Calculated properties

With PBEsol+D3(BJ)-ATM, we obtain for the sodium magnesium arsenide NaMgAs (P4/nmm) a volume of the unit cell (Z = 2) of 129.8 Å³ and a volume per atom of 21.63 Å³.
Calculations on Ta₂As₃P (Cm) with DFT (PBE) yield a volume of the unit cell of 213.7 Å³ and a number of formula units Z of 2.
Calculations on the V-Cr-Rh compound VCr₂Rh₅ (I4/mmm) with DFT (r2SCAN) yield a volume of the unit cell (Z = 2) of 216.8 Å³.
With DFT (PBE), we obtain for the sodium lithium sulfide NaLiS (P4/nmm) a volume of the unit cell of 106.6 Å³ and a number of formula units Z of 2.
Calculations on cubic VSrO₃ (Pm3̄m) with MACE-MPA-0 (machine-learned potential) yield a volume of the unit cell (5 atoms) of 60.35 Å³.
Calculations on the Y-Al-Sn compound Y₆AlSn (P4/mmm) with DFT (r2SCAN) yield a volume of the unit cell of 222.1 Å³ and a number of formula units Z of 1.
Calculations on CaCO3 (P321) with DFT (r2SCAN) yield a volume of the unit cell (15 atoms) of 184.9 Å³.
Calculations on Cs3RbAg2PAs (Pm) with DFT (PBEsol) yield a volume of the unit cell of 268.4 Å³, a number of atoms in the cell of 8 and a volume per atom of 33.55 Å³.